First-principles data

Task: estimate the r²SCAN+rVV10 result for amorphous Hf58Al25Ta17 oxide (remark: a learned potential made the glass; this method failed its lab check; its conductivities tend to be low).
Answer: AF thermal conductivity at 300 K 0.816 W m-1 K-1 and thermal diffusivity α at 300 K 0.325 mm²/s

Task: estimate the r²SCAN result for In4MnLa (Pmma).
Answer: electronic density of states at the Fermi level N(E_F) 0.33 per eV per atom

Task: estimate the r²SCAN result for BiCd4O10B3 (Cm).
Answer: upper limit of the energy barrier to polarisation reversal 311 meV atom⁻¹, upper bound on the theoretical polarization switching field 194 MV/cm and energy of the nonpolar reference structure relative to the polar phase 311 meV atom⁻¹

Q: What does r²SCAN give for NbHfSr2O6 (C2/m)?
A: The 4d-projected local density of states at the Fermi level per eV per strontium atom is 0.052, the 5d-projected local density of states at the Fermi level per eV per hafnium atom is 0.46, the 4d-projected local density of states at the Fermi level per eV per niobium atom is 1.77 and the 2p-projected local density of states at the Fermi level per eV per oxygen atom is 0.053.